DFT results

crystal	space group	functional	remark	result
L21 Co2CrSi	-	RPBE	-	net moment 4.0 μB/formula unit
Rb2PtGe2	P-1	r2SCAN+rVV10	-	magnetic moment 0.00 μB/formula unit
NiAs-type CrSb	P63/mmc	r²SCAN	-	net magnetic moment 0.00 μB per formula unit
M-YTaO4	C2/c	HSE	-	total magnetic moment 0.00 μB/formula unit
titanium vanadium molybdenum oxide (TiVMo2O6)	R3	vdW-DF-C09	doubtful; other calculations of this phase find no net moment	total moment μ_tot 1.00 μB per formula unit
manganese iridium oxide (MnIrO4)	I41md	r²SCAN	-	net magnetisation per formula unit 0.00 Bohr magnetons
Ti-Pb-Bi compound Ti4PbBi	I4mm	r²SCAN	-	total spin moment 1.48 μB/formula unit
L12 Pt3Cu	Pm-3m	r2SCAN+rVV10	-	magnetic moment per formula unit 0.00 μB
Co5CuIn6	Cmmm	r²SCAN	another spin order may be lower	net magnetic moment 5.14 μB per formula unit
Sm-Sc-Pd compound SmSc2Pd3	P4/mmm	GGA-PBEsol	another spin order may be lower	magnetic moment 6.02 μB/formula unit
chalcopyrite BeSiAs2	I-42d	r2SCAN0	-	magnetic moment 0.00 μB/formula unit
copper hafnium fluoride (CuHfF6)	C2/m	r²SCAN	-	magnetic moment 0.00 μB/formula unit